Calculated properties

LaCrN2 (P3_121, trigonal) by PBEsol+DMFT → electronic specific-heat coefficient γ 9.720 mJ/(mol K²)
Pt2CoNiGa2 (P-1, triclinic) by PBEsol+DMFT → electronic specific-heat coefficient γ 34.464 mJ/(mol K²)
TiIrPt (P6_3/mmc, hexagonal) by PBEsol+DMFT → electronic specific-heat coefficient γ 4.569 mJ/(mol K²)
FeCo3 (Pmmn), at 5 GPa by PBEsol+DMFT → electronic specific-heat coefficient γ 43.72 mJ/(mol K²)
Ta2PdSi2 (Immm, orthorhombic) by PBEsol+DMFT → electronic specific-heat coefficient γ 3.265 mJ/(mol K²)
Co5Ge3 (Cmmm, orthorhombic), -1.2% biaxial strain parallel to (010) by PBEsol+DMFT → electronic specific-heat coefficient γ 27.696 mJ/(mol K²)
Co7Cu (Fm-3m) by PBEsol+DMFT → electronic specific-heat coefficient γ 192.40 mJ/(mol K²)
Ru3Ni2Cu (C2, monoclinic) by PBEsol+DMFT → electronic specific-heat coefficient γ 24.018 mJ/(mol K²)